Calculated properties

| crystal | symmetry | functional | C_v(50 K) [J/(mol K)] | C_v(100 K) [J/(mol K)] | C_v(200 K) [J/(mol K)] | C_v(298 K) [J/(mol K)] | C_v(600 K) [J/(mol K)] | C_v(1000 K) [J/(mol K)] |
|---|---|---|---|---|---|---|---|---|
| olivine-type Er2ZnS4 | - | r2SCAN | 48.3 | 100.1 | 147.0 | 161.0 | 170.8 | 173.6 |
| La2NiPtO6 | P21/c | r2SCAN+U | 37 | 93 | 166 | 202 | 235 | 244 |
| tetragonal CdZnS2 | I-42d, No. 122 | r2SCAN | 29.6 | 56.0 | 82.8 | 91.2 | 97.6 | 98.8 |
| CsPr(CO3)2 | P-1 | r2SCAN | 49 | 97 | 139 | 163 | 208 | 231 |
| tetragonal TiSn2O4 | P4_2/mbc, No. 135 | r2SCAN | 32.2 | 67.2 | 116.2 | 141.4 | 164.5 | 170.8 |
| monoclinic potassium cyanamide (K2CN2) | C2/m, No. 12 | r2SCAN | 29.0 | 62.5 | 85.5 | 95.0 | 109.5 | 117.0 |
| orthorhombic Dy3GaS6 | Cmc2_1, No. 36 | r2SCAN | 63 | 138 | 207 | 228 | 244 | 247 |
| trigonal Zn4MnO5 | P3m1, No. 156 | r2SCAN+U | 41 | 92 | 163 | 200 | 235 | 244 |